DFT results

amorphous SiO2/largely crystalline HfO2 with an oxide layer of 75% Y and 25% Li | r2SCAN with HSE06's opening (remark: a learned potential made the glass) | calculated slab gap: 4.928 eV